Calculated properties

formula & space group & functional & remark & result \\
\hline
CsRbI2 & P4/mmm & hybrid DFT (HSE06) & - & calculated smallest direct gap 4.93 eV; calculated band gap including spin-orbit coupling 4.57 eV; calculated minimum direct band gap with spin-orbit coupling 4.57 eV \\
MoO2(10-1) [P2_1/c] on a BaMg2P2(0001) [P-3m1] substrate & - & r2SCAN+rVV10 & - & minimum interfacial distance 2.00 Å; interface dipole potential 0.76 eV \\
FeRhPt6 & P4/mmm & DFT (r2SCAN) & - & occupation n_3d per Fe atom 6.4; occupied Fe 3d band centre relative to EF -3.99 eV; occupation n_4d per Rh atom 8.2; occupied Rh 4d band centre relative to EF -2.52 eV; occupation n_5d per Pt atom 8.9; occupied Pt 5d band centre relative to EF -3.63 eV \\
P-4m2 AlInP2(001) [zincblende (100)] on P21/m HfSe3(001) & - & r2SCAN+rVV10 & - & ideal work of separation (W_sep) 0.35 J/m^2; minimum interfacial distance 2.73 Å; interface dipole potential -0.54 eV \\
rhombohedral Cs2Rb2HgSb2 & #166 & DFT (PBEsol) & doubtful & mean electronic dielectric constant ε∞ 5.550; n∞ (orientational average) 2.356 \\
YGaO2S & P4mm & DFT (r2SCAN) & - & average electron effective mass 0.27 m₀ \\
monoclinic La2Ni4CuB4 & #12 & DFT (r2SCAN) & - & occupation n_5d per La atom 2.2; occupied La 5d band centre relative to EF -2.92 eV; occupation n_4f per La atom 0.2; occupied La 4f band centre relative to EF -2.11 eV; occupation n_3d per Ni atom 8.8; occupied Ni 3d band centre relative to EF -2.32 eV \\
hexagonal LaAuSn & #186 & DFT (r2SCAN) & - & percentage change in lattice constant a for a volume change of 1% 0.11; linear strain along c (%) per 1% increase in volume 0.79 \\
BaCa4Mg & P4/mmm & DFT (r2SCAN) & - & maximum ρλ over the transport axes 61.7 ×10⁻¹⁶ Ω m²; spin polarisation of the current 1 % \\
orthorhombic NbW3Mo2 & #74 & DFT (r2SCAN) & - & enthalpy of formation -0.07 eV atom⁻¹ \\
Nb2RhZn & Pmmm & DFT (r2SCAN) & - & cell volume per atom 15.7 Å³/atom \\
BP(110) [F-43m]/MgTe(10-10) [P6_3mc] interface & - & r2SCAN+rVV10 with HSE06 band edges & - & band offset VBM(film) − VBM(substrate) 0.20 eV; band offset CBM(film) − CBM(substrate) -0.96 eV \\